Crystal; Space group; Method; Remark; Result
La3AgGeS7; P63; HSE06; -; magnetic moment 0.00 μB/formula unit
GdPaRh2; P21/m, monoclinic; r2SCAN; -; M_tot per f.u. 0.00 μB
Sr6P2NS; P21/c, monoclinic; r2SCAN+rVV10; -; total spin moment 0.99 μB/formula unit
rhombohedral CH3NH3GeCl3; -; r2SCAN; -; magnetic moment per formula unit 0.00 μB
La2FeAlO6; P4/mmm, tetragonal; HSE06; another spin order may be lower; total spin moment 5.0 μB/formula unit
La3Mn2N3P2; I4/mmm, tetragonal; HSE06; another spin order may be lower; total spin moment 3.88 μB per formula unit
LiLa3Y3Al3Se14; P1, triclinic; r2SCAN+rVV10; -; net magnetic moment 0.00 μB/formula unit
GeB2O4; Pbcn, orthorhombic; r2SCAN; -; net moment 0.00 μB/formula unit